DFT results

Q: What does DFT (r2SCAN) give for LuScCl6 (R-3)?
A: The volume of the conventional unit cell (hexagonal axes) is 616.6 Å³ and the number of atoms in the cell is 24.